Computed values

r²SCAN predicts that Sr2Ga2O5 (space group Pbca) has a Ga 4s electron count per atom (filled states) of 0.5, a barycentre of the filled part of the Ga 4s band referenced to the valence band edge Ev of -4.89 eV, a Ga 4p electron count per atom (filled states) of 0.8, a barycentre of the filled part of the Ga 4p band referenced to the valence band edge Ev of -2.67 eV, an O 2p electron count per atom (filled states) of 5.1 and a barycentre of the filled part of the O 2p band referenced to the valence band edge Ev of -1.45 eV.

r²SCAN gives AlGaNi2La2 (space group Pm) a La 5d electron count per atom (filled states) of 2.4, a lanthanum 5d band centre (filled states only, Fermi level at zero) of -2.25 eV, a La 4f electron count per atom (filled states) of 0.2, a lanthanum 4f band centre (filled states only, Fermi level at zero) of -1.41 eV, a Ni 3d electron count per atom (filled states) of 8.9 and a nickel 3d band centre (filled states only, Fermi level at zero) of -1.85 eV.

r²SCAN gives Ga3AgPd4Ca2 (space group P-4m2) a Pd 4d electron count per atom (filled states) of 9.4, a palladium 4d band centre (filled states only, Fermi level at zero) of -3.32 eV, an Ag 4d electron count per atom (filled states) of 9.8, a silver 4d band centre (filled states only, Fermi level at zero) of -4.99 eV, a Ga 4s electron count per atom (filled states) of 1.4 and a gallium 4s band centre (filled states only, Fermi level at zero) of -6.49 eV.

r2SCAN+rVV10 predicts that PtSr4 (space group Cmce) has a Pt 5d electron count per atom (filled states) of 9.6 and a platinum 5d band centre (filled states only, Fermi level at zero) of -3.11 eV.

r2SCAN+U gives NpBa2I8 (space group C2/m) a Ba 5p electron count per atom (filled states) of 6.0, a barycentre of the filled part of the Ba 5p band referenced to the valence band edge Ev of -12.56 eV, a Np 6d electron count per atom (filled states) of 2.3, a Np 5f electron count per atom (filled states) of 3.9, a barycentre of the filled part of the Np 5f band referenced to the valence band edge Ev of -1.49 eV and an I 5p electron count per atom (filled states) of 5.4.

r²SCAN gives ordered Mn3Ge0.5Si0.5 (space group P4/mmm) a Si 3p electron count per atom (filled states) of 3.3 and a silicon 3p band centre (filled states only, Fermi level at zero) of -4.13 eV.

r2SCAN+U+rVV10 predicts that V3SeBr7 (space group Cm) has a V 3d electron count per atom (filled states) of 3.5, a barycentre of the filled part of the V 3d band referenced to the valence band edge Ev of -1.85 eV, a Se 4p electron count per atom (filled states) of 4.6, a barycentre of the filled part of the Se 4p band referenced to the valence band edge Ev of -1.82 eV, a Br 4p electron count per atom (filled states) of 5.4 and a barycentre of the filled part of the Br 4p band referenced to the valence band edge Ev of -2.67 eV.

r²SCAN gives MgIrAsO6 (space group P-31c) an O 2p electron count per atom (filled states) of 4.9 and an oxygen 2p band centre (filled states only, Fermi level at zero) of -4.31 eV.

r²SCAN gives AcBa2RbF8 (space group I-4m2) an Ac 5f electron count per atom (filled states) of 0.4, a barycentre of the filled part of the Ac 5f band referenced to the valence band edge Ev of -0.73 eV, a F 2p electron count per atom (filled states) of 5.7 and a barycentre of the filled part of the F 2p band referenced to the valence band edge Ev of -0.66 eV.

r²SCAN gives Cr2Pd4Pt3 (space group C2/m) a Cr 3d electron count per atom (filled states) of 4.8, a chromium 3d band centre (filled states only, Fermi level at zero) of -1.88 eV, a Pd 4d electron count per atom (filled states) of 9.3, a palladium 4d band centre (filled states only, Fermi level at zero) of -2.97 eV, a Pt 5d electron count per atom (filled states) of 9.0 and a platinum 5d band centre (filled states only, Fermi level at zero) of -3.25 eV.

r²SCAN gives ZrHf3Sc4N8 (space group R-3m) a Sc 3d electron count per atom (filled states) of 1.5, a scandium 3d band centre (filled states only, Fermi level at zero) of -4.09 eV, a Hf 5d electron count per atom (filled states) of 2.2, a hafnium 5d band centre (filled states only, Fermi level at zero) of -4.81 eV, a Zr 4d electron count per atom (filled states) of 2.3 and a zirconium 4d band centre (filled states only, Fermi level at zero) of -4.51 eV.

r2SCAN+rVV10 predicts that Cs3Na2I3Br2 (space group I4/mmm) has a Cs 5p electron count per atom (filled states) of 6.0, a barycentre of the filled part of the Cs 5p band referenced to the valence band edge Ev of -7.17 eV, an I 5p electron count per atom (filled states) of 5.7, a barycentre of the filled part of the I 5p band referenced to the valence band edge Ev of -0.57 eV, a Br 4p electron count per atom (filled states) of 5.8 and a barycentre of the filled part of the Br 4p band referenced to the valence band edge Ev of -1.55 eV.

r2SCAN+rVV10 gives Bi2FeCe4 (space group I4/mmm) a Bi 6s electron count per atom (filled states) of 1.6, a bismuth 6s band centre (filled states only, Fermi level at zero) of -10.95 eV, a Bi 6p electron count per atom (filled states) of 3.7 and a bismuth 6p band centre (filled states only, Fermi level at zero) of -2.51 eV.

r2SCAN+U predicts that Zn2Cr5P6O24 (space group P-1) has a Zn 3d electron count per atom (filled states) of 9.9, a barycentre of the filled part of the Zn 3d band referenced to the valence band edge Ev of -6.77 eV, a Cr 3d electron count per atom (filled states) of 4.1, a barycentre of the filled part of the Cr 3d band referenced to the valence band edge Ev of -4.04 eV, a P 3p electron count per atom (filled states) of 1.0 and a barycentre of the filled part of the P 3p band referenced to the valence band edge Ev of -8.04 eV.

r²SCAN predicts that ordered Ba0.8Sr0.2Zn (space group P4/mmm) has a Ba 5p electron count per atom (filled states) of 6.0, a barium 5p band centre (filled states only, Fermi level at zero) of -14.08 eV, a Zn 3d electron count per atom (filled states) of 10 and a zinc 3d band centre (filled states only, Fermi level at zero) of -7.20 eV.

r²SCAN gives NiSr2AsN (space group P4/mmm) a Ni 3d electron count per atom (filled states) of 8.6, a nickel 3d band centre (filled states only, Fermi level at zero) of -2.10 eV, an As 4s electron count per atom (filled states) of 1.8, an arsenic 4s band centre (filled states only, Fermi level at zero) of -9.83 eV, an As 4p electron count per atom (filled states) of 4.5 and an arsenic 4p band centre (filled states only, Fermi level at zero) of -1.73 eV.